Stillinger-Weber (force field) gives Hg4SSe2Te in R3m a unit cell volume (hexagonal axes) of 685.8 Å³ and a number of atoms in the cell of 24.
r²SCAN0 predicts that NdFeO3 in Pnma has a volume of the unit cell (20 atoms) of 234.4 Å³.
r²SCAN gives NaIrS2 in P-3m1 a unit cell volume (4 atoms) of 71.80 Å³.
PBE+D3(BJ) predicts that ReMoS2Se2 in P3m1 has a volume of the unit cell of 108.8 Å³ and a number of atoms in the cell of 6.
r²SCAN gives anti-B-sesquioxide-type Mg3N2 a unit cell volume (Z = 6) of 345.0 Å³.
r²SCAN predicts that Nb3Al2N in P4_132 has a unit-cell volume of 348.2 Å³, a number of formula units Z of 4 and a volume per atom of 14.51 Å³.
r²SCAN predicts that In3Al3N2As4 in P3m1 has a volume of the unit cell of 252.0 Å³ and a number of formula units Z of 1.
r²SCAN predicts that Rb5Ni2O4 in P-1 has a unit-cell volume of 497.0 Å³ and a number of formula units Z of 2.
r²SCAN+rVV10 predicts that Mg3TeSe2 in Cc has a conventional cell volume (Z = 4) of 679.0 Å³ and a volume per atom of 28.29 Å³.
r²SCAN+rVV10 predicts that Ge3As2P in C2/m has a unit cell volume of 547.9 Å³ and a number of atoms in the cell of 24.
LAK predicts that Mn2ZnAs2 in P-3m1 has a unit cell volume (Z = 1) of 117.0 Å³ and a volume per atom of 23.40 Å³.
HSE06+D3 predicts that HgIn2Te4 in I-42m has a volume of the conventional unit cell (Z = 2) of 464.5 Å³ and a volume per atom of 33.18 Å³.
MACE-MPA-0 (machine-learned potential) gives PdPtNiGa in P4/nmm a unit-cell volume (8 atoms) of 111.2 Å³.
HSE06+D3(BJ) predicts that Ti3Se2S4 in C2/m has a unit cell volume (18 atoms) of 337.7 Å³ and a volume per atom of 18.76 Å³.
HSE gives AgBC4PN3 in R3m a cell volume (hexagonal axes) of 626.4 Å³, a number of atoms in the cell of 30 and a volume per atom of 20.88 Å³.
LDA gives GaScIn2N4 in Cmmm a conventional cell volume (16 atoms) of 179.7 Å³.